{"formula": "ReRhIr2", "sg": "Cmcm", "xc": "r2SCAN", "conventional cell volume (Z = 4) [Å³]": 225.6}
{"formula": "Ti2CoCu", "sg": "P4/mmm", "xc": "optB88-vdW", "conventional cell volume [Å³]": 54.90, "number of formula units Z": 1, "volume per atom [Å³]": 13.73}
{"formula": "Zn2GaAl2", "sg": "I4/mmm", "xc": "LDA", "volume of the conventional unit cell (10 atoms) [Å³]": 168.8}
{"formula": "shandite-type Pd3Pb2S2", "xc": "LDA", "unit cell volume (hexagonal axes, 21 atoms) [Å³]": 412.7}
{"formula": "Sn4S5Se3", "sg": "P3m1", "xc": "MACE-MPA-0+D3(BJ) (machine-learned potential)", "unit cell volume [Å³]": 282.3, "number of atoms in the cell": 12}
{"formula": "Pd4AuIn", "sg": "C2/m", "xc": "MACE-MPA-0 (machine-learned potential)", "unit cell volume (12 atoms) [Å³]": 198.4}
{"formula": "RhCo", "sg": "R-3m", "xc": "PET-OMat-S (machine-learned potential)", "volume of the conventional unit cell (hexagonal axes) [Å³]": 76.38, "number of formula units Z": 3}
{"formula": "stibnite antimony trisulfide", "xc": "rVV10", "unit-cell volume (20 atoms) [Å³]": 509.6}
{"formula": "Cd4MnSe4Te", "sg": "I-4", "xc": "r2SCAN", "unit cell volume [Å³]": 584.4, "number of atoms in the cell": 20}
{"formula": "Rb3Fe2Cl9", "sg": "P-3m1", "xc": "r2SCAN+U+rVV10", "unit cell volume (14 atoms) [Å³]": 356.0}
{"formula": "Nb2CN", "sg": "P4/mmm", "xc": "PBE", "unit cell volume [Å³]": 44.10, "number of atoms in the cell": 4}
{"formula": "TiVGaN", "sg": "P-3m1", "xc": "r2SCAN", "conventional cell volume (Z = 2) [Å³]": 97.60}
{"formula": "orthorhombic TlF", "sg": "Pbcm", "xc": "r2SCAN", "conventional cell volume [Å³]": 175.1, "number of formula units Z": 4}
{"formula": "zirconium monoboride (ZrB)", "sg": "Pmmm", "xc": "PBE", "unit cell volume (Z = 4) [Å³]": 107.9}
{"formula": "PbSiAs2", "sg": "R3m", "xc": "vdW-DF-C09", "cell volume V (hexagonal axes, 12 atoms) [Å³]": 347.3}
{"formula": "GaAlP2", "sg": "P3m1", "xc": "PBEsol", "volume of the conventional unit cell (4 atoms) [Å³]": 81.14}
{"formula": "As2S2Se", "sg": "R-3m", "xc": "rev-vdW-DF2", "unit cell volume (hexagonal axes) [Å³]": 322.5, "number of atoms in the cell": 15}
{"formula": "KAuO2", "sg": "Cmcm", "xc": "optB88-vdW", "cell volume (Z = 4) [Å³]": 306.0, "volume per atom [Å³]": 19.12}
{"formula": "Cd2SeTe", "sg": "R3m", "xc": "PBE+D3(BJ)", "unit cell volume (hexagonal axes, 12 atoms) [Å³]": 383.8}
{"formula": "rocksalt hafnium nitride", "xc": "PET-OMat-S (machine-learned potential)", "cell volume [Å³]": 93.18, "number of atoms in the cell": 8}
{"formula": "NbTaC2", "sg": "P4/mmm", "xc": "r2SCAN+rVV10", "cell volume (4 atoms) [Å³]": 44.48, "volume per atom [Å³]": 11.12}
{"formula": "TeAsI", "sg": "P3m1", "xc": "vdW-DF3-opt1", "unit cell volume [Å³]": 93.74, "number of atoms in the cell": 3}
{"formula": "CsEuFeO3", "sg": "Cmcm", "xc": "r2SCAN+U", "unit cell volume (Z = 4) [Å³]": 473.3}
{"formula": "BaScGaTe4", "sg": "P-42m", "xc": "PBEsol", "unit cell volume [Å³]": 488.5, "number of atoms in the cell": 14}
{"formula": "La5Ni2Pd5", "sg": "C2/m", "xc": "r2SCAN", "unit cell volume [Å³]": 551.3, "number of formula units Z": 2}
{"formula": "ZrSn2S2Se4", "sg": "C2/m", "xc": "vdW-DF3-opt1", "unit cell volume (18 atoms) [Å³]": 442.2}
{"formula": "GaAlSb2S6", "sg": "R3m", "xc": "HSE06+D3(BJ)", "unit cell volume (hexagonal axes) [Å³]": 610.2, "number of formula units Z": 3, "volume per atom [Å³]": 20.34}
{"formula": "GaAl2BN4", "sg": "Pm", "xc": "PBEsol", "conventional cell volume (Z = 1) [Å³]": 75.92}
{"formula": "Mg2Sc2S2Se3", "sg": "P-3m1", "xc": "HSE06+D3", "unit cell volume [Å³]": 221.7, "number of formula units Z": 1}
{"formula": "rhombohedral antimony", "xc": "PBEsol", "unit cell volume (hexagonal axes, 6 atoms) [Å³]": 177.0}
{"formula": "La2SbSe", "sg": "P4/mmm", "xc": "optPBE-vdW", "unit-cell volume (Z = 1) [Å³]": 129.2}
{"formula": "Fe7Si", "sg": "I4/mmm", "xc": "PET-OMat-S (machine-learned potential)", "cell volume V [Å³]": 179.5, "number of atoms in the cell": 16}